{"formula": "Ti2CrRu", "sg": "P4/mmm", "xc": "r2SCAN meta-GGA", "DOS at E_F [per eV per atom]": 0.92}
{"formula": "YPtZnGe2", "sg": "#119", "xc": "r2SCAN meta-GGA", "DOS at E_F [per eV per atom]": 0.20}
{"formula": "Sc3Ru4Al", "sg": "#47", "xc": "r2SCAN meta-GGA", "DOS at E_F [per eV per atom]": 0.79}
{"formula": "ThNi2Ge2", "sg": "I4/mmm", "xc": "r2SCAN meta-GGA", "DOS at E_F [per eV per atom]": 0.50}
{"formula": "ZrTa4Ru5", "sg": "#123", "xc": "r2SCAN meta-GGA", "DOS at E_F [per eV per atom]": 0.72}
{"formula": "Y4RuAl12", "sg": "#229", "xc": "r2SCAN meta-GGA", "DOS at E_F [per eV per atom]": 0.43}
{"formula": "Mg3Rh2In7", "sg": "C2/c", "xc": "r2SCAN meta-GGA", "DOS at E_F [per eV per atom]": 0.32}
{"formula": "ordered LaIn0.2Al0.8", "sg": "#123", "xc": "r2SCAN meta-GGA", "DOS at E_F [per eV per atom]": 0.30}
{"formula": "CaMg4Pt2", "sg": "P42/mnm", "xc": "r2SCAN meta-GGA", "DOS at E_F [per eV per atom]": 0.40}
{"formula": "BaRh2Sn2", "sg": "#70", "xc": "r2SCAN meta-GGA", "DOS at E_F [per eV per atom]": 0.67}
{"formula": "CaScBi", "sg": "I4/mmm", "xc": "r²SCAN+rVV10", "DOS at E_F [per eV per atom]": 0.46}
{"formula": "CrPd6Bi", "sg": "#123", "xc": "r2SCAN meta-GGA", "DOS at E_F [per eV per atom]": 0.77}